compound, symmetry, method, remark, result
BeZnSn₂As₄, I4̄, r²SCAN, -, unit cell volume 379.4 Å³; number of formula units Z 2; volume per atom 23.71 Å³
AsP₃, R3, MACE-MPA-0 (machine-learned potential), -, "unit cell volume (hexagonal axes, Z = 3) 244.4 Å³; volume per atom 20.37 Å³"
RhIr₅, Cmmm, r²SCAN, -, unit cell volume (Z = 2) 169.4 Å³
scandium trihydride (ScH₃), Pm3̄n, r²SCAN, -, unit cell volume (Z = 2) 55.12 Å³; volume per atom 6.890 Å³
boron nitride (BN), P6̄m2, r²SCAN, -, unit cell volume 416.2 Å³; number of atoms in the cell 20
WAsBi, Pmn2₁, GGA-PBE, -, unit cell volume (Z = 2) 137.4 Å³; volume per atom 22.91 Å³
Zr₂Co, I4/mcm, BLYP, -, unit cell volume 230.4 Å³; number of formula units Z 4; volume per atom 19.20 Å³
Mg₃Y₂Cu₂, Cmmm, HSE, doubtful: it relaxed to a cell whose proportions differ from the given one's by over 8%, unit cell volume (14 atoms) 314.7 Å³
NbW₃S₆Se₂, P3m1, PBE+D3(BJ), -, unit cell volume 218.8 Å³; number of formula units Z 1
Y4RhS3, Cmmm, r²SCAN, -, unit cell volume (16 atoms) 351.8 Å³; volume per atom 21.99 Å³
Sr₂SH₂, P3̄m1, PET-MAD-S 1.6 (machine-learned potential), -, unit cell volume 105.1 Å³; number of atoms in the cell 5
ordered Si₀.₂₅Ge₀.₇₅Cl₂, Pm, r2SCAN+D3(BJ), -, unit cell volume 347.6 Å³; number of atoms in the cell 12